Simulation summary

With DFT-r2SCAN, we obtain for KScCu2P2 (No. 164) an EFG tensor eigenvalue V_zz for P of -1.35 ×10²¹ V/m² and a P quadrupolar asymmetry parameter η_Q of 0.00.

With r2SCAN+rVV10, we obtain for C7H8N2O (No. 4) an EFG tensor eigenvalue V_zz for O of -12.4 ×10²¹ V/m², an O quadrupolar asymmetry parameter η_Q of 0.95, an O quadrupolar coupling constant C_Q (absolute value) of 7.68 MHz and a highest nuclear quadrupole resonance frequency of oxygen of 2.05 MHz.

With DFT-r2SCAN, we obtain for Y4CoRh3 (No. 123) an EFG tensor eigenvalue V_zz for Co of 1.38 ×10²¹ V/m², a Co quadrupolar asymmetry parameter η_Q of 0.00, a Co quadrupolar coupling constant C_Q (absolute value) of 14.0 MHz and a highest nuclear quadrupole resonance frequency of cobalt of 3.00 MHz.

With r2SCAN+rVV10, we obtain for C18H14Cl4N2O6 (No. 2) an EFG tensor eigenvalue V_zz for N of -2.69 ×10²¹ V/m², a N quadrupolar asymmetry parameter η_Q of 0.52, a N quadrupolar coupling constant C_Q (absolute value) of 1.33 MHz and a highest nuclear quadrupole resonance frequency of nitrogen of 1.17 MHz.

Calculations on Cs12NbIn6As9 (No. 2) with r2SCAN+rVV10 yield an EFG tensor eigenvalue V_zz for Nb of -2.35 ×10²¹ V/m², a Nb quadrupolar asymmetry parameter η_Q of 0.38, a Nb quadrupolar coupling constant C_Q (absolute value) of 18.2 MHz and a highest nuclear quadrupole resonance frequency of niobium of 3.00 MHz.

With r2SCAN+U+rVV10, we obtain for Cs3V2Cl9 (No. 194) an EFG tensor eigenvalue V_zz for V of 7.17 ×10²¹ V/m², a V quadrupolar asymmetry parameter η_Q of 0.00, a V quadrupolar coupling constant C_Q (absolute value) of 9.02 MHz and a highest nuclear quadrupole resonance frequency of vanadium of 1.93 MHz.

Calculations on MgTi3N (No. 63) with DFT-r2SCAN yield an EFG tensor eigenvalue V_zz for Mg of 1.62 ×10²¹ V/m², a Mg quadrupolar asymmetry parameter η_Q of 0.70, a Mg quadrupolar coupling constant C_Q (absolute value) of 7.80 MHz, a highest nuclear quadrupole resonance frequency of magnesium of 2.17 MHz, an EFG tensor eigenvalue V_zz for N of 0.85 ×10²¹ V/m² and a N quadrupolar asymmetry parameter η_Q of 0.28.

With r2SCAN+rVV10, we obtain for RbP15 (No. 2) an EFG tensor eigenvalue V_zz for Rb of -3.75 ×10²¹ V/m², a Rb quadrupolar asymmetry parameter η_Q of 0.38, a Rb quadrupolar coupling constant C_Q (absolute value) of 12.1 MHz and a highest nuclear quadrupole resonance frequency of rubidium of 6.20 MHz.

With r2SCAN+U, we obtain for NaBaNpBr6 (P-31c) an EFG tensor eigenvalue V_zz for Na of -0.027 ×10²¹ V/m², a Na quadrupolar asymmetry parameter η_Q of 0.00, a Na quadrupolar coupling constant C_Q (absolute value) of 0.068 MHz, a highest nuclear quadrupole resonance frequency of sodium of 0.034 MHz, an EFG tensor eigenvalue V_zz for Ba of 0.087 ×10²¹ V/m² and a Ba quadrupolar asymmetry parameter η_Q of 0.00.

Calculations on Ag6PtF12 (No. 148) with DFT-r2SCAN yield an EFG tensor eigenvalue V_zz for Ag of 2.31 ×10²¹ V/m² and an Ag quadrupolar asymmetry parameter η_Q of 0.12.

With r2SCAN+U+rVV10, we obtain for CoSeO3·H2O (No. 14) an EFG tensor eigenvalue V_zz for Co of 9.83 ×10²¹ V/m², a Co quadrupolar asymmetry parameter η_Q of 0.62, a Co quadrupolar coupling constant C_Q (absolute value) of 99.8 MHz, a highest nuclear quadrupole resonance frequency of cobalt of 20.5 MHz, an EFG tensor eigenvalue V_zz for Se of -36.4 ×10²¹ V/m² and a Se quadrupolar asymmetry parameter η_Q of 0.06.

With r2SCAN+rVV10, we obtain for BiIn2Se4I (No. 62) an EFG tensor eigenvalue V_zz for Bi of -21.8 ×10²¹ V/m², a Bi quadrupolar asymmetry parameter η_Q of 0.13, a Bi quadrupolar coupling constant C_Q (absolute value) of 222 MHz, a highest nuclear quadrupole resonance frequency of bismuth of 37.0 MHz, an EFG tensor eigenvalue V_zz for I of 54.9 ×10²¹ V/m² and an I quadrupolar asymmetry parameter η_Q of 0.27.

With r2SCAN+rVV10, we obtain for C17H13ClN4O (No. 2) an EFG tensor eigenvalue V_zz for O of -13.5 ×10²¹ V/m², an O quadrupolar asymmetry parameter η_Q of 0.81, an O quadrupolar coupling constant C_Q (absolute value) of 8.33 MHz, a highest nuclear quadrupole resonance frequency of oxygen of 2.27 MHz, an EFG tensor eigenvalue V_zz for Cl of 34.9 ×10²¹ V/m² and a Cl quadrupolar asymmetry parameter η_Q of 0.13.

With r2SCAN+rVV10, we obtain for BaRh2Bi2 (Fddd) an EFG tensor eigenvalue V_zz for Ba of -9.51 ×10²¹ V/m², a Ba quadrupolar asymmetry parameter η_Q of 0.09, a Ba quadrupolar coupling constant C_Q (absolute value) of 54.3 MHz, a highest nuclear quadrupole resonance frequency of barium of 27.2 MHz, an EFG tensor eigenvalue V_zz for Rh of 3.26 ×10²¹ V/m² and a Rh quadrupolar asymmetry parameter η_Q of 0.63.

With DFT-r2SCAN, we obtain for Fe6CoGe (No. 123) an EFG tensor eigenvalue V_zz for Co of -0.98 ×10²¹ V/m², a Co quadrupolar asymmetry parameter η_Q of 0.00, a Co quadrupolar coupling constant C_Q (absolute value) of 9.92 MHz, a highest nuclear quadrupole resonance frequency of cobalt of 2.13 MHz, an EFG tensor eigenvalue V_zz for Ge of 0.68 ×10²¹ V/m² and a Ge quadrupolar asymmetry parameter η_Q of 0.00.

Calculations on AcScPuO6 (No. 163) with r2SCAN+U yield an EFG tensor eigenvalue V_zz for Sc of 1.29 ×10²¹ V/m², a Sc quadrupolar asymmetry parameter η_Q of 0.00, a Sc quadrupolar coupling constant C_Q (absolute value) of 6.87 MHz, a highest nuclear quadrupole resonance frequency of scandium of 1.47 MHz, an EFG tensor eigenvalue V_zz for Ac of -8.92 ×10²¹ V/m² and an Ac quadrupolar asymmetry parameter η_Q of 0.00.